DFT results

- Au2 Zn3 (Cmcm, #63), wavelength: 633, thickness: 10: r2SCAN+rVV10 colour coordinate b* 4, chroma √(a*² + b*²) 6, solar-weighted absorptance of a planar surface 23 %, luminous transmittance in daylight (10 nm film) 26 %, spectral width of the hyperbolic region 0.00 eV, absolute reflectance anisotropy between polarizations at 633 nm 8 points